Simulation summary

formula & space group & system & method & remark & result & measured \\
\hline
MoRh4Pt3 & No. 139 & - & r²SCAN & - & Mo-site field-gradient asymmetry parameter 0.00; V_zz(Rh) 1.02 ×10²¹ V/m² & - \\
antifluorite dipotassium monoxide & No. 225 & - & AFQMC on cohesion (with the RPA's size correction) & - & auxiliary-field QMC cohesive energy E_coh 2.66 eV/atom; ratio of the correlation contribution to the total cohesive energy 56.7 % & cohesive energy 2.72 eV per atom (heats of formation) \\
CaFe2O4 & Cmcm & at 600 K & r2SCAN+U & - & median MFP of heat-carrying phonons 7.5 nm; median v_g (heat carriers) 3.8 km/s; thermal-conductivity-weighted median phonon lifetime 1.8 ps & - \\
Li2Ca2Cu15 & R-3m & (12-32) surface & r²SCAN & - & specific surface energy 1.3 J/m² & - \\
TeSeO4 & No. 9 & Sn-on-Te substitution & r2SCAN with HSE06 band edges & further charges may be stable & ZPL for capture of a valence-band hole (initial charge state -2) 2.33 eV; Franck–Condon shift for hole capture at charge -2 1.23 eV; ⟨ħω⟩ (h⁺ capture, initial q = -2) 44 meV; lower-bound estimate of the Huang–Rhys parameter S for hole trapping in charge state -2 27.7; classical barrier for nonradiative hole capture in charge state -2 0.25 eV; luminescence band maximum for radiative capture of a hole by the defect with charge -2 1.11 eV & - \\
Ni3Se8 & No. 148 & - & HSE & - & computed bandgap 0.0 eV & - \\
W3MoN4 & P-6m2 & - & HSE & - & mean density of states in a window of roughly ±0.2 eV centred on E_F 0.384 states/eV per atom & - \\
Sr7GeN6 & No. 60 & Li-on-Sr substitution, Wyckoff 8d, x = 0.04, y = 0.24, z = 0.52, at equilibrium with the competing phases the host would decompose into & r2SCAN with HSE06 band edges & further charges may be stable & E_form at the VBM (q = +2) 1.96 eV; E_form at the VBM (q = +1) 2.45 eV; E_form at the VBM (q = 0) 1.96 eV; E_form at the VBM (q = -1) 2.44 eV & - \\
LaPaS4 & R-3m & - & r2SCANh & - & computed bandgap 2.5 eV & - \\
TiZnGa2 & No. 123 & - & GGA-PBEsol & - & ρ(300 K) 8 μΩ-cm & - \\
Na2CuSbS4 & No. 121 & - & HSE & - & computed bandgap 2.0 eV & - \\
MgGeS3 & No. 12 & - & r2SCAN+rVV10 shifted to the HSE06 gap & - & direct absorption onset at α = 1 μm⁻¹ 3.01 eV; computed E_onset − E_g 0.30 eV; direct absorption onset at α = 10 μm⁻¹ 3.91 eV; direct absorption coefficient at 589 nm 0.00 per μm; photovoltaic efficiency limit of a 0.5 μm film from direct optical transitions 4.3 % & - \\
RbAgUSe3 & No. 63 & - & r2SCAN+rVV10 and HSE06 & - & wavenumber ν̃ of the most intense IR line 134 cm⁻¹; IR intensity of the most intense mode 419 km/mol; total integrated IR intensity 959 km/mol; maximum polar LO phonon wavenumber 202 cm⁻¹ & - \\
BaAg2HfS4 & No. 23 & - & r²SCAN & - & average ε_∞ 5.904; directionally averaged long-wavelength refractive index 2.430 & - \\
HgIn2SiSe4S2 & No. 81 & - & HSE & - & computed bandgap 1.6 eV & - \\
U3Si2C2 & No. 139 & - & r²SCAN & - & avg. Bader charge (U) 1.50 e; avg. Bader charge (Si) -0.18 e; avg. Bader charge (C) -2.07 e & - \\
chalcopyrite CGSe & - & - & r2SCAN+rVV10 & - & total magnetic moment per atom 0.0 μB/atom & - \\
amorphous Ge42S35Se23 & - & - & r2SCAN+rVV10 & a learned potential made the glass & harmonic specific heat at 100 K 0.250 J g⁻¹ K⁻¹; harmonic specific heat at 150 K 0.314 J g⁻¹ K⁻¹; harmonic specific heat at 200 K 0.350 J g⁻¹ K⁻¹; harmonic specific heat at 250 K 0.371 J g⁻¹ K⁻¹; harmonic specific heat at 300 K 0.383 J g⁻¹ K⁻¹; harmonic specific heat at 400 K 0.397 J g⁻¹ K⁻¹ & - \\
2D heterostructure BN/PtO2 & - & - & r2SCAN+rVV10 with HSE06 band edges & - & conduction band discontinuity ΔE_c (positive if higher in BN) 3.76 eV & - \\
InGa2AlO6 & No. 33 & (0 1 0) facet & band alignment in G0W0 (on r2SCAN's bands) & - & surface G₀W₀ ionisation potential (IP) 9.24 eV; EA (G0W0, most stable surface) 4.25 eV & - \\
Y3AlS & No. 62 & - & r2SCAN+rVV10 & - & formation energy per atom -1.1 eV/atom & - \\
AgNi2F6 & No. 2 & - & r2SCAN+U shifted to the HSE06 gap & - & computed E_onset − E_g 0.18 eV; direct absorption onset at α = 10 μm⁻¹ 2.97 eV; direct absorption coefficient at 589 nm 1.1 per μm; photovoltaic efficiency limit of a 0.5 μm film from direct optical transitions 17.5 % & - \\
Fe3Co4Rh & No. 123 & - & r²SCAN & - & Bader volume averaged over Fe sites 10.8 Å3; Bader volume averaged over Co sites 11.4 Å3; Bader volume averaged over Rh sites 15.7 Å3 & - \\
BaSrCuGe3 & No. 69 & - & r²SCAN & - & spectral reflectance R(λ) at 450 nm 40 %; spectral reflectance R(λ) at 550 nm 44 %; spectral reflectance R(λ) at 633 nm 43 %; spectral reflectance R(λ) at 650 nm 43 % & - \\
Ca3Ni2Ga3 & No. 63 & - & r²SCAN & - & formation energy per atom -0.5 eV/atom & - \\
V5Si3N & No. 193 & - & r²SCAN & - & interband contribution to ε_2 at 0.5 eV 112; interband contribution to ε_2 at 0.75 eV 56; interband contribution to ε_2 at 1 eV 39; interband contribution to ε_2 at 1.25 eV 31; interband contribution to ε_2 at 1.5 eV 25; interband contribution to ε_2 at 2 eV 18 & - \\
PbCeBr6 & No. 148 & - & r2SCAN+rVV10 & - & V_zz(Pb) 0.82 ×10²¹ V/m²; Pb-site field-gradient asymmetry parameter 0.00; V_zz(Ce) -0.189 ×10²¹ V/m²; Ce-site field-gradient asymmetry parameter 0.00; V_zz(Br) 14.3 ×10²¹ V/m²; Br-site field-gradient asymmetry parameter 0.51 & - \\
zinc-blende indium monobismuthide & - & - & LDA & - & mean density of states in a window of roughly ±0.4 eV centred on E_F 0.114 states/eV per atom & - \\
AuSbTe & P212121 & - & strained cells' levels (r2SCAN, without spin-orbit coupling) & - & valence-band deformation potential 3.1 eV & - \\
HfTi2Rh5 & No. 55 & - & r²SCAN & - & interband contribution to ε_2 at 3 eV 25; interband contribution to ε_2 at 5 eV 12 & - \\
Ni2SnSb & No. 187 & - & GGA-PBEsol & - & bulk modulus 132 GPa & - \\
Cu2InSnS4 & No. 121 & - & r²SCAN & - & magnitude of the In quadrupole coupling constant 55.1 MHz; highest nuclear quadrupole resonance frequency of indium 9.19 MHz; V_zz(Sn) 1.68 ×10²¹ V/m²; Sn-site field-gradient asymmetry parameter 0.00; V_zz(S) -5.55 ×10²¹ V/m²; S-site field-gradient asymmetry parameter 0.68 & - \\